Q: What does r2SCAN give for MgAl2GeN4 (#121)?
A: The unit cell volume (16 atoms) is 176.4 Å³.

Q: What does MACE-MPA-0 (machine-learned potential) give for Si2CGe (#31)?
A: The unit cell volume (Z = 2) is 117.8 Å³.

Q: What does SevenNet-0 (machine-learned potential) give for Fe2Mo (#194)?
A: The unit cell volume is 145.7 Å³, the number of atoms in the cell is 12 and the volume per atom is 12.14 Å³.

Task: estimate the N12 result for CuAl (#187) (remark: doubtful: it relaxed to a cell whose proportions differ from the given one's by over 8%).
Answer: unit cell volume 29.68 Å³ and number of atoms in the cell 2

Task: estimate the PBE result for ZnTe.
Answer: unit cell volume (8 atoms) 234.6 Å³ and volume per atom 29.33 Å³

Task: estimate the r2SCAN result for RuNiCuAl3 (#99).
Answer: unit cell volume (6 atoms) 76.22 Å³

Task: estimate the r2SCAN result for NaHoSe2 (R-3m).
Answer: unit cell volume (hexagonal axes) 302.8 Å³, number of formula units Z 3 and volume per atom 25.23 Å³

Task: estimate the PET-MAD-S 1.6 (machine-learned potential) result for Hf2GeSiO8 (#12).
Answer: unit cell volume 252.0 Å³, number of formula units Z 2 and volume per atom 10.50 Å³

Task: estimate the r2SCAN result for Yb2Fe3O7 (#194).
Answer: unit cell volume 293.5 Å³ and number of formula units Z 2

Q: What does r²SCAN+rVV10 give for AgHgSI (P212121)?
A: The unit cell volume is 461.3 Å³ and the number of atoms in the cell is 16.

Task: estimate the PBEsol result for MgCdSe2 (Amm2).
Answer: unit cell volume 869.3 Å³ and number of atoms in the cell 32

Task: estimate the PET-OMat-S (machine-learned potential) result for Zr2Hf3N5 (R-3m).
Answer: unit cell volume (hexagonal axes, 30 atoms) 355.4 Å³

Task: estimate the r2SCAN result for BaPtInSn2 (#44).
Answer: unit cell volume (Z = 2) 270.9 Å³ and volume per atom 27.09 Å³

Q: What does PBEsol give for Ga4As3N (#215)?
A: The unit cell volume is 154.8 Å³ and the number of atoms in the cell is 8.

Q: What does r2SCAN give for LiIr3O8 (C2/m)?
A: The unit cell volume is 250.8 Å³ and the number of atoms in the cell is 24.

Task: estimate the r2SCAN result for Ce2NiRu (P21/c).
Answer: unit cell volume (16 atoms) 323.5 Å³ and volume per atom 20.22 Å³